Simulation summary

crystal	symmetry	theory	result
KLuTe₂	P6₃/mmc, #194	r2SCAN+SOC	unit cell volume 276.0 Å³; number of atoms in the cell 8; volume per atom 34.50 Å³
CoIr3	Pm-3m	r2SCAN	cell volume 53.47 Å³; number of formula units Z 1; volume per atom 13.37 Å³
SrAuGa	Imm2, #44	r2SCAN	volume of the conventional unit cell 285.8 Å³; number of atoms in the cell 12
BaAuP	P2₁3, #198	r2SCAN+rVV10	conventional cell volume (12 atoms) 305.6 Å³